Task: estimate the r²SCAN result for the (1 1 0) surface of inverse Heusler Fe2NiGa (film thickness 6.0 Å).
Answer: density of states within about 0.2 eV of the Fermi level 0.729 states/eV per atom and largest spin moment on one atom 3.072 μB

Task: estimate the HSE06 result for Cs3Mo2I9 in P6_3/mmc, hexagonal.
Answer: calculated band gap 2.74 eV

Q: What does r²SCAN give for Pd2Cu2Zn in I4/mmm, tetragonal?
A: The lowest optical phonon at the zone centre (negative if imaginary) is 108.1 cm⁻¹.

Task: estimate the PET-OMAD, anharmonic (SCPH), static frequency at 300 K, on a structure that the potential relaxed and DFT didn't result for WMoB in Fmmm, orthorhombic (temperature: 300).
Answer: static frequency of the lowest optical mode at Γ at 300 K by SCPH in a learned potential 20 cm⁻¹